| crystal | space group | system | method | remark | result |
|---|---|---|---|---|---|
| Ga₄ScY | #71 | - | r²SCAN | - | mean Bader charge (Y) 1.63 e; mean Bader charge (Sc) 1.54 e; mean Bader charge (Ga) -0.79 e |
| Bi₈PbSb₄As₃ | #160 | - | r2SCAN+rVV10 | - | volume 31.6 Å³/atom |
| orthorhombic TiSi(110)/cubic Nb₃Pt(110) interface, lattice match 2 | - | - | r2SCAN+rVV10 | - | work of separation 5.01 J/m²; shortest distance across 2.35 Å; contact potential -0.486 eV |
| NiCoMo₂ | #47 | - | r²SCAN | - | width of hyperbolic range 0.00 eV; mean interband ε2 from 800 to 2500 nm 59 |
| RhAu3Zn4 | P4/mmm | - | r²SCAN | - | field gradient Vzz (Rh) 1.82 ×10²¹ V/m²; field gradient's asymmetry (Rh) 0.00 |
| Mg6Rh2Pt | P-3m1 | Ni substituting for Rh, 1 in 8 | LDA | doubtful: it includes the strain energy of another functional's geometry | substitution energy 1.04 eV |
| HfPtNiO₆ | #102 | - | r2SCAN+U | - | rms displacement at 298 K (Ni, c) 0.060 Å; rms displacement at 298 K (Ni, perpendicular to c) 0.066 Å; rms displacement at 298 K (Pt, c) 0.052 Å; rms displacement at 298 K (Pt, perpendicular to c) 0.056 Å; rms displacement at 298 K (Hf, c) 0.068 Å; rms displacement at 298 K (Hf, perpendicular to c) 0.072 Å |
| Fe₂Mn | #69 | (001) facet, 17.9 Å thick film | r²SCAN | doubtful: it includes the strain energy of another functional's geometry | surface energy 2.71 J/m2 |